First-principles data

| crystal | space group | theory | remark | result |
|---|---|---|---|---|
| Ni2CoSn | #216 | RPA@PBEsol | doubtful: it includes the strain energy of another functional's geometry | formation energy from the elements -0.04 eV atom⁻¹ |
| Sr3Co2TiO9 | #5 | r²SCAN+U | - | cobalt 3d occupation number per atom 6.8; centroid of the occupied Co 3d PDOS (E_F = 0) -4.83 eV; titanium 3d occupation number per atom 2.0; centroid of the occupied Ti 3d PDOS (E_F = 0) -3.23 eV; oxygen 2p occupation number per atom 5.1; centroid of the occupied O 2p PDOS (E_F = 0) -2.35 eV |